Simulation summary

compound  space group  theory  polycrystalline shear wave velocity [km/s]  Debye temperature Θ_D from the average sound velocity [K]
CaMgGe  F-43m  DFT (PBEsol)  3.183  357.6